Calculated properties

compound	space group	system	theory	calculated band gap E_g [eV]	lab value
ScPdNi4	F-43m	+1.5% uniaxial strain parallel to [110]	DFT-HSE06	0.0	-
LaAu2ZnGe2	P-3m1	-	DFT-HSE06	0.0	-
tin(IV) sulfide	Ibam	-	DFT-HSE06	3.0	SnS2 (2H, P-3m1): band gap 2.2 eV (indirect)
RbClF	I4/mmm	-	DD-r²SCANH	6.9	-
Rb2LaReN4	I-4	-	DFT-HSE06	2.9	-
AlInSi2S6	P312	-	HSE06+D3	2.7	-
GeSi3	P2/m	-	DFT-HSE06	0.7	-
HgCdSSe	R3m	-	DFT-HSE06	0.7	-
ordered V2Ga0.5Al0.5	P4/mmm	-	DFT-r2SCAN	0.0	-
Mo3TaSe6Te2	P2/m	-	rVV10	0.0	-
CeYBr3	C2/m	-	DFT-HSE06	1.0	-
Bi2ReO6	Aea2	-	DFT-HSE06	0.0	-
CaZn2O3	I-4m2	-	HSE06@PBE	3.2	-
hafnium tungstate	P-3m1	-	r²SCAN+D3(BJ)	4.1	-
mercury(II) molybdate	C2/c	(100)-plane biaxial strain: +1.2%	DFT-HSE06	3.6	-
ordered Zn0.5Hg0.5Se	P21/m	constrained to the ZnHgS2 lattice	DFT-HSE06	1.0	-